Calculated properties

r2SCAN+U gives cubic NbFeCaSrO6 [#216] a formation energy of -2.89 eV atom⁻¹.